HoCd3 in Cmcm by DFT-r2SCAN → energy of the highest-frequency phonon mode 18 meV
Sc2BC2 in I4/mmm by DFT-r2SCAN → energy of the highest-frequency phonon mode 170 meV
orthorhombic potassium graphitide in Fddd, No. 70 by DFT-r2SCAN → energy of the highest-frequency phonon mode 190 meV
Rh2Si in Pnma by DFT-r2SCAN → energy of the highest-frequency phonon mode 48 meV
tetragonal CaCu<sub>4</sub>Al<sub>8</sub> in I4/mmm, No. 139 by DFT-r2SCAN → energy of the highest-frequency phonon mode 47 meV